BaMgC$_{2}$O$_{6}$ (#148), $\mathrm{O_{i}}$ defect | r2SCAN with HSE06 band edges (remark: further charges may be stable) | (-2/0) defect level above the top of the valence band 2.60 eV | (-2/0) defect level below the bottom of the conduction band 3.65 eV
Ga$_{4}$SnO$_{7}$ (gallium tin oxide) (#31), $\mathrm{Cr_{Ga}}$ defect, crystallographic site 4b, atomic coordinates (0.24, 0.68, 0.02) | r2SCAN with HSE06 band edges (remark: further charges may be stable) | (+1/+2) defect level above the top of the valence band 0.38 eV | (+1/+2) defect level below the bottom of the conduction band 3.52 eV | (0/+1) defect level above the top of the valence band 1.56 eV | (0/+1) defect level below the bottom of the conduction band 2.34 eV | (-1/0) defect level above the top of the valence band 3.68 eV | (-1/0) defect level below the bottom of the conduction band 0.22 eV
Ca$_{11}$Al$_{14}$O$_{32}$ (calcium aluminum oxide) (#5), $\mathrm{Cl_{O}}$ defect, 4c lattice site at (0.22, 0.3, 0.63) in reduced coordinates | hybrid DFT (HSE06) | (-1/+1) defect level above the top of the valence band 4.18 eV | (-1/+1) defect level below the bottom of the conduction band 0.72 eV
CdCu$_{2}$GeTe$_{2}$Se$_{2}$ (#5), $\mathrm{F_{Se}}$ defect | r2SCAN+rVV10 with HSE06 band edges | (-1/+1) defect level above the top of the valence band 0.37 eV | (-1/+1) defect level below the bottom of the conduction band 0.41 eV
BeHgTe₂ (I-42d, tetragonal), nitrogen incorporated on the tellurium sublattice | r2SCAN+rVV10 with HSE06 band edges | (-1/0) defect level above the top of the valence band 0.02 eV | (-1/0) defect level below the bottom of the conduction band 1.88 eV
ordered AgAlTe$_{1.5}$Se$_{0.5}$ (#5), $\mathrm{Si_{Al}}$ defect | hybrid DFT (HSE06) (remark: further charges may be stable) | (-1/+1) defect level above the top of the valence band 1.58 eV | (-1/+1) defect level below the bottom of the conduction band 0.49 eV
stannite ZnCu$_{2}$GeSe$_{4}$ (#121), $\mathrm{Mg_{Cu}}$ defect | hybrid DFT (HSE06) | (0/+1) defect level above the top of the valence band 0.93 eV | (0/+1) defect level below the bottom of the conduction band 0.00 eV
α-GeSe (#62), $\mathrm{V_{Se}}$ defect | hybrid DFT (HSE06) | (0/+2) defect level above the top of the valence band 0.53 eV | (0/+2) defect level below the bottom of the conduction band 0.83 eV
Ba$_{2}$YTaO$_{6}$ (barium yttrium tantalum oxide) (#87), $\mathrm{Ba_{Y}}$ defect | hybrid DFT (HSE06) | (0/+1) defect level above the top of the valence band 0.56 eV | (0/+1) defect level below the bottom of the conduction band 4.50 eV | (-1/0) defect level above the top of the valence band 0.88 eV | (-1/0) defect level below the bottom of the conduction band 4.19 eV
bixbyite In$_{2}$O$_{3}$, ($\mathrm{Sn_{In}}$–$\mathrm{V_{O}}$) defect complex | PBE0 | (+1/+3) defect level above the top of the valence band 2.51 eV
Hf$_{2}$CN$_{4}$ (#164), $\mathrm{Hf_{i}}$ defect | r2SCAN with HSE06 band edges | (-2/-1) defect level above the top of the valence band 3.08 eV | (-2/-1) defect level below the bottom of the conduction band 0.47 eV | (-3/-2) defect level above the top of the valence band 3.47 eV | (-3/-2) defect level below the bottom of the conduction band 0.07 eV
cubic Mg$_{3}$P$_{2}$, $\mathrm{Mg_{i}}$ defect | r2SCAN with HSE06 band edges (remark: further charges may be stable) | (+1/+2) defect level above the top of the valence band 2.08 eV | (+1/+2) defect level below the bottom of the conduction band 0.16 eV | (0/+1) defect level above the top of the valence band 2.20 eV | (0/+1) defect level below the bottom of the conduction band 0.04 eV
Ag$_{2}$BaGeSe$_{4}$ (#23), $\mathrm{Cr_{Ge}}$ defect | r2SCAN+rVV10 with HSE06 band edges | (-1/0) defect level above the top of the valence band 0.15 eV | (-1/0) defect level below the bottom of the conduction band 0.78 eV | (-2/-1) defect level above the top of the valence band 0.85 eV | (-2/-1) defect level below the bottom of the conduction band 0.07 eV
2H-MoS$_{2}$ (#194), ($\mathrm{O_{S}}$–$\mathrm{V_{Mo}}$) defect complex | DFT (r2SCAN) (remark: O_S–v_Mo(-3) may not be converged; at or just beyond a band edge in HSE06) | (-3/-2) defect level above the top of the valence band 0.98 eV
Mg$_{2}$ZnP$_{2}$ (magnesium zinc phosphide) (#156), $\mathrm{Zn_{P}}$ defect, 1a position with (x, y, z) = (0, 0, 0.61) | r2SCAN with HSE06 band edges (remark: further charges may be stable) | (-2/-1) defect level above the top of the valence band 1.33 eV | (-2/-1) defect level below the bottom of the conduction band 0.32 eV | (-3/-2) defect level above the top of the valence band 1.62 eV | (-3/-2) defect level below the bottom of the conduction band 0.03 eV
DyOF (R-3m), N on O's site | DD-RSH-CAM (remark: further charges may be stable; 4f levels left out) | (+2/+3) defect level above the top of the valence band 2.85 eV | (+2/+3) defect level below the bottom of the conduction band 5.64 eV | (0/+2) defect level above the top of the valence band 3.50 eV | (0/+2) defect level below the bottom of the conduction band 5.00 eV | (-1/0) defect level above the top of the valence band 3.76 eV | (-1/0) defect level below the bottom of the conduction band 4.73 eV
sinoite (Si$_{2}$N$_{2}$O), ($\mathrm{P_{Si}}$–$\mathrm{P_{Si}}$) defect complex | PBE0 (remark: some electrons of P_Si–P_Si(-4) may be the host's own; P_Si–P_Si(-4) may not be converged) | (-4/-2) defect level above the top of the valence band 6.69 eV
monoclinic ZrO$_{2}$, ($\mathrm{Cl_{O}}$–$\mathrm{Hf_{Zr}}$) defect complex | PBE0 (remark: Cl_O–Hf_Zr(+3) has rearranged away from the named sites; the host may rearrange around Cl_O–Hf_Zr(+3)) | (+1/+3) defect level above the top of the valence band 0.93 eV
YCuSe$_{2}$ (yttrium copper selenide) (#12), $\mathrm{Cu_{i}}$ defect | hybrid DFT (HSE06) | (0/+1) defect level above the top of the valence band 1.91 eV | (0/+1) defect level below the bottom of the conduction band 0.06 eV
Sr2Hf3O8 (C2/m), Hf on Sr's site | r2SCAN with HSE06 band edges (remark: further charges may be stable) | (+1/+2) defect level above the top of the valence band 4.87 eV | (+1/+2) defect level below the bottom of the conduction band 1.08 eV | (-2/-1) defect level above the top of the valence band 5.61 eV | (-3/-2) defect level above the top of the valence band 5.87 eV
ScPSe$_{3}$S (#2), $\mathrm{Sc_{i}}$ defect | hybrid DFT (HSE06) (remark: further charges may be stable) | (+1/+3) defect level above the top of the valence band 0.85 eV | (+1/+3) defect level below the bottom of the conduction band 1.15 eV
4H-SnS$_{2}$, $\mathrm{Nb_{Sn}}$ defect | DD-RSH-CAM | (0/+1) defect level above the top of the valence band 1.25 eV | (0/+1) defect level below the bottom of the conduction band 1.28 eV
orthorhombic ScLaO$_{3}$ (#62), $\mathrm{F_{O}}$ defect, 4c lattice site at (0.47, 0.25, 0.6) in reduced coordinates | r2SCAN with HSE06 band edges (remark: further charges may be stable) | (-1/+1) defect level above the top of the valence band 5.53 eV | (-1/+1) defect level below the bottom of the conduction band 0.32 eV
AlScO$_{3}$ perovskite, $\mathrm{O_{i}}$ defect | hybrid DFT (HSE06) (remark: further charges may be stable) | (0/+1) defect level above the top of the valence band 0.84 eV | (0/+1) defect level below the bottom of the conduction band 5.74 eV | (-2/0) defect level above the top of the valence band 3.62 eV | (-2/0) defect level below the bottom of the conduction band 2.95 eV